Simulation summary

formula, symmetry, theory, result
Ba2O6PbZn3, "C2, no. 5", DFT-PBE, conventional cell volume 409.3 Å³; number of atoms in the cell 24; volume per atom 17.05 Å³
Al3As4B, "P-43m, no. 215", PET-OMat-S (machine-learned potential), conventional cell volume 167.7 Å³; number of formula units Z 1
Ag2CdS3SeSi, "Pc, no. 7", r2SCAN+rVV10, cell volume (16 atoms) 362.6 Å³; volume per atom 22.66 Å³
PtS2Se2Sn, "P2/m, no. 10", MACE-MPA-0+D3(BJ) (machine-learned potential), volume of the unit cell 131.9 Å³; number of formula units Z 1
CInMn3, "R-3m, no. 166", DFT-PBE, "cell volume (hexagonal axes, Z = 3) 182.8 Å³"
BiTcO5, P-1, rev-vdW-DF2, unit cell volume 227.8 Å³; number of atoms in the cell 14
rock-salt BrLi, "Fm-3m, no. 225", DFT-r2SCAN, conventional cell volume (Z = 4) 164.6 Å³; volume per atom 20.57 Å³
Al2BiO6Sc, "R3, no. 146", DFT-PBE, volume of the conventional unit cell (hexagonal axes) 321.9 Å³; number of atoms in the cell 30